First-principles data

PET-OMat-S (machine-learned potential) run on NiAl (P-6m2) finished: volume of the unit cell (Z = 1) = 25.01 Å³
PET-OMAD-S (machine-learned potential) run on Sr6SiGeO2 (Imm2) finished: volume of the unit cell = 498.1 Å³, number of atoms in the cell = 20
PET-MAD-S 1.6 (machine-learned potential) run on WS3 (Pm-3m, no. 221) finished: volume of the unit cell (4 atoms) = 101.3 Å³, volume per atom = 25.33 Å³
r²SCAN run on Hf2AgAs4 (P-4m2) finished: volume of the unit cell = 137.0 Å³, number of formula units Z = 1
PBEsol run on cubic Laves phase NbCo2 finished: volume of the unit cell = 293.5 Å³, number of formula units Z = 8
r2SCAN+D3(BJ) run on TiCl2I2 (Cmmm, no. 65) finished: volume of the unit cell (10 atoms) = 297.6 Å³, volume per atom = 29.76 Å³
LDA run on LiAlSe2 (I-42d) finished: volume of the unit cell (Z = 4) = 354.6 Å³
r²SCAN run on ordered NiGe0.5Si0.5 (P4/nmm, no. 129) finished: volume of the unit cell (8 atoms) = 97.22 Å³
mBEEF run on PtAg (Pmmn, no. 59) finished: volume of the unit cell (4 atoms) = 63.34 Å³
PET-OMAD-S (machine-learned potential) run on Ga4BN2As3 (R3m, no. 160) finished: volume of the unit cell (hexagonal axes) = 502.0 Å³, number of atoms in the cell = 30, volume per atom = 16.73 Å³
vdW-DF-cx run on MgZr3N2Cl6 (P3m1, no. 156) finished: volume of the unit cell = 237.4 Å³, number of formula units Z = 1, volume per atom = 19.78 Å³
SevenNet-0+D3(BJ) (machine-learned potential) run on CdHfO3 (R3c, no. 161) finished: volume of the unit cell (hexagonal axes, 30 atoms) = 386.1 Å³
PBE run on SnZnS2 (P4/mmm, no. 123) finished: volume of the unit cell = 76.95 Å³, number of formula units Z = 1, volume per atom = 19.24 Å³
r²SCAN run on Zr2Ag2GeSiAs2 (P-4m2, no. 115) finished: volume of the unit cell = 145.7 Å³, number of atoms in the cell = 8
PBE run on Y2Co11Ni6 (R-3m, no. 166) finished: volume of the unit cell (hexagonal axes, 57 atoms) = 718.2 Å³
PET-OMAD-S (machine-learned potential) run on RbPbBi (P63mc, no. 186) finished: volume of the unit cell = 248.6 Å³, number of formula units Z = 2
HSE06 run on BaMg3Ga2Ge2O10Cl2 (C2, no. 5) finished: volume of the unit cell (40 atoms) = 552.4 Å³
rev-vdW-DF2 run on Sn2SSe (Cm) finished: volume of the unit cell (32 atoms) = 833.5 Å³, volume per atom = 26.05 Å³
PBEsol run on AgZnAsS4 (I-4, no. 82) finished: volume of the unit cell (14 atoms) = 290.1 Å³
PET-OMAD-S (machine-learned potential) run on MgCd4Se5 (I-4) finished: volume of the unit cell = 554.6 Å³, number of formula units Z = 2, volume per atom = 27.73 Å³
r2SCAN+D3(BJ) run on HfSSe (P-3m1, no. 164) finished: volume of the unit cell (Z = 2) = 142.6 Å³
PBEsol run on AuIn2Sn2 (I4/mmm) finished: volume of the unit cell = 239.8 Å³, number of formula units Z = 2, volume per atom = 23.98 Å³
rev-vdW-DF2 run on Sn2Zn2TeSSe2 (P3m1, no. 156) finished: volume of the unit cell (8 atoms) = 224.5 Å³, volume per atom = 28.06 Å³
r2SCAN+rVV10 run on CsTlO (P3m1, no. 156) finished: volume of the unit cell (3 atoms) = 78.24 Å³
PBE+U run on Mn2CoWO6 (R3) finished: volume of the unit cell (hexagonal axes) = 352.2 Å³, number of formula units Z = 3
WC run on Ta3W2Ru5 (P4/mmm, no. 123) finished: volume of the unit cell (10 atoms) = 152.6 Å³
PBEsol run on Pb3CdTe4 (P-43m, no. 215) finished: volume of the unit cell = 344.9 Å³, number of atoms in the cell = 8
r²SCAN run on Ti4CN (I-4m2) finished: volume of the unit cell = 155.5 Å³, number of atoms in the cell = 12
SevenNet-l3i5 (machine-learned potential) run on ZrV6Fe2 (C2/m, no. 12) finished: volume of the unit cell = 245.4 Å³, number of atoms in the cell = 18
r²SCAN run on EuCu4As2 (R-3m, no. 166) finished: volume of the unit cell (hexagonal axes, 21 atoms) = 340.2 Å³
r²SCAN run on CoMn (Pm-3m, no. 221) finished: volume of the unit cell = 22.93 Å³, number of formula units Z = 1
r²SCAN run on beta-FeP4 (C2/c) finished: volume of the unit cell = 579.2 Å³, number of formula units Z = 8